Simulation summary

anosovite-type Ta3N5, Sb at the Ta position (Sb_Ta), site 8f at 0 0.13 0.56, in equilibrium with the phases into which the crystal would decompose | r2SCAN with HSE06 band edges | formation energy (charge +2, Fermi level at VBM) 4.12 eV | formation energy (charge 0, Fermi level at VBM) 3.56 eV | formation energy (charge -1, Fermi level at VBM) 6.12 eV | formation energy (charge -2, Fermi level at VBM) 8.22 eV
sulvanite-type Cu3TaTe4, Cu vacancy defect (Vac_Cu), in the growth that favours it most | r2SCAN+rVV10 with HSE06 band edges | formation energy (charge 0, Fermi level at VBM) 1.08 eV | formation energy (charge -1, Fermi level at VBM) 1.18 eV
monoclinic CoTe5 [P2/m] | BEEF-vdW (remark: doubtful) | lowest Γ-point phonon frequency excluding acoustic modes (imaginary reported as negative) -31.98 1/cm
hexagonal Cu6GaGe [P-6m2] | r²SCAN | spectral reflectance R(λ) at 450 nm 53 % | spectral reflectance R(λ) at 550 nm 64 % | spectral reflectance R(λ) at 633 nm 54 % | spectral reflectance R(λ) at 650 nm 54 %
tetragonal Al2TeO6 [P42/mnm] | r²SCAN | band center of the strongest IR absorption 541 1/cm | maximum IR mode intensity 2448 km/mol | total infrared absorption intensity 7209 km/mol | frequency of the highest polar LO mode 861 1/cm
orthorhombic Ti4Mo3Ga [Pmmm] | r²SCAN | volume-normalized absorption cross section of a small nanosphere in water (400–700 nm) 12 μm²/μm³ | volume-normalized absorption cross section of a small nanosphere in water (700–1350 nm) 4.4 μm²/μm³
Sc6AlSn [P4/mmm] | r²SCAN | average volume per atom 22.5 Å3/atom
monoclinic Lu4S4TeSe [C2/m], on the lattice of Y4S4TeSe | HSE (remark: without LO-TO splitting) | highest Γ-point phonon frequency 307 1/cm
monoclinic Pb(IO3)2 [P21/c] | r2SCAN + spin-orbit coupling | r2SCAN band gap with spin-orbit coupling 3.51 eV
tetragonal Mn3Al [I4/mmm], (100) slab | r²SCAN | surface energy 1.88 J/m²
EuAuIn4 [Cmcm], (010) surface, ending in half a plane of In over In | r²SCAN | surface energy averaged over both terminations 0.71 J/m² | average isotropic surface stress (positive = tensile) 0.9 N/m
SrMg2Sb2 [P-3m1] | HSE06 + spin-orbit coupling | intrinsic Seebeck coefficient at 600 K -208 μV/K | intrinsic Seebeck coefficient at 900 K -188 μV/K